First-principles data

At the r²SCAN level, BaSr$_{2}$V$_{2}$O$_{8}$ in No. 166 shows a total spin moment of 0.00 μB/formula unit.
At the GGA-PBEsol level, La$_{3}$VSb$_{5}$ in No. 193 shows a total spin moment of 1.30 μB per formula unit.
At the r2SCAN+rVV10 level, Hg$_{2}$CdCl$_{6}$ in No. 162 shows a total spin moment of 0.00 μB per formula unit.
According to GGA-PBEsol, RbNaHo$_{2}$O$_{4}$ in No. 187 (remark: 4f moments left out) has a magnetic moment of 0.00 μB per formula unit.
According to r²SCAN, Hf$_{3}$Pt$_{4}$ in No. 148 has a net moment m per formula unit of 0.00 μ_B.
According to r²SCAN, Cd3SiO5 in P-43m has a net moment per formula unit of 0.00 μB.
According to GGA-PBE, LuPd2Si in Pnma has a magnetic moment of 0.00 μB/formula unit.
According to r2SCANh, Ag$_{16}$Be$_{7}$NiGe$_{8}$S$_{32}$ in No. 5 (remark: the magnetic order is undecided) has a total spin moment of 2.00 μB per formula unit.
According to r2SCAN+rVV10, LiMn$_{3}$Br$_{8}$ in No. 166 has a net moment per formula unit of 14.00 μB.
According to PBE+U, Fe$_{4}$TiGeO$_{8}$ in No. 119 has a net magnetic moment of 0.00 μB/formula unit.
At the r²SCAN level, CrRhPt$_{2}$ in No. 139 shows a total spin moment per formula unit of 0.00 μB.
According to r²SCAN, Rb10Pt9S14 in P63/mmc has a total magnetic moment per formula unit of 0.00 μB.
At the PBE+U level, Eu$_{3}$MnTa$_{2}$O$_{9}$ in No. 164 (remark: another spin order may be lower) shows a total spin moment of 16.00 μB/formula unit.
According to r²SCAN, Mn3Co2Ni in P4/mmm (remark: another spin order may be lower) has a total spin moment of 13.07 μB per formula unit.
According to r2SCAN+rVV10, Zn$_{2}$Sc$_{2}$S$_{5}$ in No. 8 has a net moment of 0.00 μB/formula unit.
At the r²SCAN level, Zr$_{6}$CoIn$_{2}$ in No. 189 shows a magnetic moment of 1.64 μB per formula unit.
According to LDA, Ta2Mn4FeIr in Pm (remark: not the ground state) has a magnetic moment of 4.45 μB per formula unit.
According to GGA-PBEsol, BaMnAl$_{6}$ in No. 123 (remark: another spin order may be lower) has a magnetic moment of 2.73 μB per formula unit.
According to HSE, Na2PdS in Cmcm has a net magnetic moment of 0.00 μB per formula unit.
At the optB86b-vdW level, T′-neodymium copper oxide (remark: 4f moments left out) shows a net magnetic moment of 0.09 μB/formula unit.
According to r²SCAN, strontium tellurate in No. 60 has a magnetic moment of 0.00 μB/formula unit.
According to r²SCAN, K$_{2}$BeC$_{4}$ in No. 122 has a net magnetic moment of 0.00 μB/formula unit.
At the GGA-PBE level, Ti$_{10}$CrSb$_{5}$ in No. 97 shows a magnetic moment of 0.00 μB per formula unit.
At the LAK level, Ba$_{2}$OsGaO$_{6}$ in No. 225 (remark: not the ground state; doubtful: a missing or small moment may come from starting with too little spin, or none) shows a total magnetic moment of 0.00 μB per formula unit.
According to rev-vdW-DF2, Zr$_{2}$BeP$_{2}$ in No. 194 has a total spin moment of 0.00 μB per formula unit.
At the r2SCAN+rVV10 level, CaFeB in No. 129 shows a total magnetic moment per formula unit of 1.0 μB.
At the LDA level, SrMn$_{2}$P$_{2}$ in No. 164 (remark: other calculations of this phase find no net moment) shows a net magnetic moment of 3.02 μB per formula unit.
At the GGA-PBE level, Gd$_{3}$GaS$_{6}$ in No. 14 shows a total magnetic moment of 7.0 μB per formula unit.
According to r²SCAN, AuReN2 in R-3m has a magnetic moment of 0.00 μB/formula unit.
According to GGA-PBEsol, Ir$_{4}$Ni in No. 12 has a net moment per formula unit of 0.07 μB.
According to r²SCAN, magnesium orthotellurate in No. 146 has a magnetic moment of 0.00 μB/formula unit.
According to r²SCAN, Heusler Cu$_{2}$MnSn has a net moment of 4.14 μB/formula unit.